Q: What does DFT-r2SCAN give for orthorhombic Mg5Ni intermetallic (Pmma)?
A: The imaginary part of the interband dielectric function at 0.5 eV is 146, the imaginary part of the interband dielectric function at 0.75 eV is 73, the imaginary part of the interband dielectric function at 1 eV is 44, the imaginary part of the interband dielectric function at 1.25 eV is 35, the imaginary part of the interband dielectric function at 1.5 eV is 27 and the imaginary part of the interband dielectric function at 2 eV is 21.

Task: estimate the DFT-r2SCAN result for NaLaGa4 (P-6m2).
Answer: imaginary part of the interband dielectric function at 0.5 eV 3.0, imaginary part of the interband dielectric function at 0.75 eV 5.4, imaginary part of the interband dielectric function at 1 eV 22, imaginary part of the interband dielectric function at 1.25 eV 43, imaginary part of the interband dielectric function at 1.5 eV 47 and imaginary part of the interband dielectric function at 2 eV 40

Q: What does DFT-r2SCAN give for CaRuIrGe2 (I-4m2)?
A: The imaginary part of the interband dielectric function at 3 eV is 11 and the imaginary part of the interband dielectric function at 5 eV is 8.0.

Task: estimate the DFT-r2SCAN result for tetragonal Sc5PtAl4 intermetallic (P4/mmm).
Answer: imaginary part of the interband dielectric function at 3 eV 12 and imaginary part of the interband dielectric function at 5 eV 8.2